First-principles data

We ran r2SCAN meta-GGA on Ta2SeS2 [P21/m] and found that its cell volume (10 atoms) is 189.2 Å³ and its volume per atom is 18.92 Å³.

When Ta4Ti3W [P4/mmm] is calculated with PET-OMAD-S (machine-learned potential), the cell volume V (Z = 1) is 134.7 Å³.

We ran PET-MAD-S 1.6+D3(BJ) (machine-learned potential) on LiAlS2 [P-4m2] and found that its volume of the unit cell is 76.89 Å³ and its number of atoms in the cell is 4.

When Sr2OI3 [C2/m] is calculated with r2SCAN+rVV10, the unit cell volume is 838.6 Å³ and the number of atoms in the cell is 24.